Calculated properties

MoV2O6 (No. 162) | BLYP+SOC | density of states within about 0.2 eV of the Fermi level 0.426 states/eV per atom | largest spin moment on one atom 1.352 μB | largest orbital moment on one atom, in size 0.059 μB
novgorodovaite (Ca2(C2O4)Cl2·2H2O), mobile holes (h⁺) | r2SCAN + SOC (remark: The holes are so heavy that they may hop rather than move in bands, which the calculation assumes) | Seebeck coefficient at 600 K (doping 1e+18 per cm³) 816 μV/K | Seebeck coefficient at 600 K (doping 1e+19 per cm³) 617 μV/K | Seebeck coefficient at 600 K (doping 1e+20 per cm³) 418 μV/K | Seebeck coefficient at 600 K (doping 1e+21 per cm³) 217 μV/K
OsBaK2O4 (No. 119) | r2SCAN | energy above hull 5 meV/atom | cohesive energy 4.73 eV/atom | density 5.54 g/cm³ | formation energy with spin-orbit coupling -1.826 eV/atom
Zn3Au2Ni2 (No. 12) | r2SCAN | plasma frequency 5.94 eV | rms Fermi velocity 6.48 ×10⁵ m/s | resistivity times mean free path 9.46 ×10⁻¹⁶ Ω m² | lowest plasma frequency 5.69 eV | highest plasma frequency 6.20 eV | resistivity times mean free path along best axis 8.99 ×10⁻¹⁶ Ω m²
Zn2GaSbSO5 (No. 1) | LDA | hole mass (harmonic mean over directions) 1.078 m_e
clinopyroxene zinc metasilicate (No. 15), O-site Cl, 8f (0.12, 0.26, 0.13) | r2SCAN with HSE06 band edges | emission width at 300 K (hole capture at charge 0) 0.72 eV
SnSc2Rb2S6 (No. 12) | r2SCAN+rVV10 | quadrupole coupling size (Sc) 2.59 MHz | highest NQR line (Sc) 0.555 MHz | field gradient Vzz (Sn) -1.75 ×10²¹ V/m² | field gradient's asymmetry (Sn) 0.45
Cr4InCuS8(110) slab (No. 216), S termination above CrS and CuInCr2S4, from the bulk band edges | r2SCAN | surface ionization energy 5.9 eV